DFT results

| Compound | Space group | System | Theory | net spin moment [Bohr magnetons per atom] |
|---|---|---|---|---|
| TlAs | F-43m, no. 216 | - | DFT (r2SCAN) | 0.00 |
| VSn2S4Se2 | C2/m, no. 12 | at the lattice parameters of TaSn2S4Se2 | r²SCAN+rVV10 | 0.12 |
| Ga3VO7 | R3m, no. 160 | - | hybrid DFT (HSE06) | 0.00 |
| MoFe2ScN | P4/mmm, no. 123 | at the lattice parameters of MoFe2GaN | DFT (LDA) | 0.58 |
| V2MoSe6 | P-6m2 | +2% uniaxial strain along [11-20] | r²SCAN+rVV10 | 0.22 |
| Fe3Co4Pt | P4/mmm | - | DFT (r2SCAN) | 2.05 |
| PtAs2 | Pa-3 | - | r²SCAN+rVV10 | 0.00 |
| V3Rh2Pt | Imma, no. 74 | - | DFT (r2SCAN) | 0.05 |
| CaOs2Ge2 | I4/mmm, no. 139 | - | DFT (r2SCAN) | 0.00 |
| Cs3Y3PuO8 | R-3m, no. 166 | - | r²SCAN+U | 0.27 |
| ScTi3O6 | C2/m, no. 12 | - | r²SCAN+U | 0.00 |
| GdCBr | C2/m, no. 12 | - | r²SCAN+rVV10 | 0.00 |
| Hf2CoSi2 | P4/mbm, no. 127 | - | DFT (r2SCAN) | 0.00 |
| VRuRh3Ir | Amm2, no. 38 | - | DFT (r2SCAN) | 0.00 |
| KNa3Pa2Se6 | C2/m, no. 12 | - | r²SCAN+rVV10 | 0.00 |
| YCoSb | Pnma, no. 62 | - | DFT (r2SCAN) | 0.33 |
| wolframite nickel tungstate | - | uniaxial ε_[010] = +4.5%, ε⊥ = 0 | DFT-PBEsol | 0.33 |
| gadolinium diboride (GdB2) | - | thin film exposing the (11-20) face, t ≈ 8 Å, outermost Gd atoms replaced with Hf | hybrid DFT (HSE06) | 1.41 |
| Na2CrVN4 | I-4, no. 82 | - | DFT (r2SCAN) | 0.12 |
| Fe3In | P63/mmc, no. 194 | parallel magnetic moments | DFT (LDA) | 1.61 |
| RbPuSn2F8 | P2/m, no. 10 | - | r²SCAN+rVV10 | 0.42 |
| CuHfO3 | Pc | - | DFT (r2SCAN) | 0.00 |
| WCS | P63mc | - | hybrid DFT (HSE06) | 0.00 |
| NbCoAl | P-62m, no. 189 | - | DFT (r2SCAN) | 0.34 |